First-principles data

[PBE+D3(BJ)] VMoSe2Te2 (P3m1) (remark: another spin order may be lower): total magnetization per formula unit = 0.83 Bohr magnetons
[r²SCAN] potassium sodalite (K₄Al₃Si₃O₁₂Cl): total magnetization per formula unit = 0.00 Bohr magnetons